Simulation summary

rhombohedral Ca3LaTa4C2N6 (space group R-3m) was studied in DFT (r2SCAN), where its cell volume V (hexagonal axes) equals 609.1 Å³ and its number of atoms in the cell equals 48.

hexagonal Zr3PtAl3Ge2 (space group P-62m) was studied in DFT (r2SCAN), where its cell volume V (Z = 1) equals 158.2 Å³.

Within rev-vdW-DF2, trigonal Mg2Al2Te2Se3 (space group P-3m1) is found to have a cell volume V of 236.3 Å³, a number of formula units Z of 1 and a volume per atom of 26.26 Å³.

orthorhombic AlBSF4 (space group Fmm2) was studied in r2SCAN+rVV10, where its cell volume V equals 1609 Å³ and its number of formula units Z equals 16.